DFT (r2SCAN) gives ScAsSe [I4/mmm, #139] a scandium electric field gradient (Vzz) of 0.86 ×10²¹ V/m², an EFG asymmetry (Sc) of 0.00, a Sc NQCC (absolute value) of 4.55 MHz, a highest nuclear quadrupole resonance frequency of scandium of 0.976 MHz, an arsenic electric field gradient (Vzz) of -27.2 ×10²¹ V/m² and an EFG asymmetry (As) of 0.09.